Calculated properties

GW (G₀W₀@PBE) gives ZnO (zinc monoxide) in F-43m, no. 216 (+3% (111) biaxial strain) a calculated VBM–CBM gap of 1.57 eV. Experiment gives unstrained ZnO (zinc blende, F-43m) a band gap of 3.27 eV.
r2SCAN, Reuss's bound at 300 K gives zinc-blende GeSi in F-43m a bulk modulus in the Reuss approximation at T = 300 K from the r2SCAN meta-GGA of 82 GPa.